DFT results

rev-vdW-DF2 run on Po₃Bi₂, 2D sheet, parallel-stacked bilayer, Po on top of Po finished: bilayer binding energy = 0.218 J/m^2
PBEsol+D3 run on Po₂Bi₂S, 2D sheet, parallel-stacked bilayer, Po on top of Bi finished: bilayer binding energy = 0.513 J/m^2
PET-MAD-S 1.6+D3(BJ) (machine-learned potential) run on LaFI₂, 2D sheet, parallel-stacked bilayer, I on top of La finished: bilayer binding energy = 0.213 J/m^2